DFT results

- As2 K4 Zn1 (R-3m): PBEsol cell volume V (hexagonal axes) 741.3 Å³, number of atoms in the cell 21
- Hf2 S1 Se5 Sn1 (Cm): SevenNet-0+D3(BJ) (machine-learned potential) unit cell volume (Z = 2) 430.9 Å³
- Al1 Mo3 Pt1 Ti3 (R3): PBEsol cell volume (hexagonal axes, 24 atoms) 366.1 Å³, volume per atom 15.25 Å³
- H1 In1 Na1 P1 (P6_3mc): HSE06 cell volume 162.0 Å³, number of atoms in the cell 8
- W7Ta (Pm-3): PBE volume of the unit cell (Z = 1) 133.4 Å³
- TaWSe2S2 (P-6m2): PBE unit cell volume 138.2 Å³, number of formula units Z 1
- Cr2SiO4 (Fddd): PBE+D3 (remark: D3 may have made this false) cell volume V 602.6 Å³, number of formula units Z 8
- Rh2 Ti1 Zn1 (Fm-3m): r²SCAN unit-cell volume (Z = 4) 221.0 Å³
- InP (P63/mmc): GFN1-xTB (tight binding) unit cell volume (4 atoms) 82.40 Å³, volume per atom 20.60 Å³
- Hf1 Rh2 Ta1 (P-1): PET-OMat-S (machine-learned potential) unit cell volume (8 atoms) 136.8 Å³
- In1 Mg3 Sr1 (R3m): r²SCAN volume of the conventional unit cell (hexagonal axes) 2472 Å³, number of atoms in the cell 90, volume per atom 27.47 Å³
- Hf2S3Se (Pm): rVV10 cell volume V 141.3 Å³, number of formula units Z 1
- CaSnC2O6 (R-3): MACE-MPA-0 (machine-learned potential) cell volume V (hexagonal axes, 30 atoms) 409.0 Å³
- Cd1 Mg2 S4 Zn1 (P3m1): PET-OMAD-S+D3(BJ) (machine-learned potential) unit cell volume 172.6 Å³, number of formula units Z 1
- Pt3 Y2 Zn1 (R-3m): r²SCAN unit cell volume (hexagonal axes) 331.0 Å³, number of formula units Z 3
- Cl2 O10 U1 (P-1): r2SCAN+rVV10 unit-cell volume (26 atoms) 363.0 Å³